First-principles data

Q: What does WC give for InP3 (R-3m)?
A: The E_f is -0.11 eV per atom.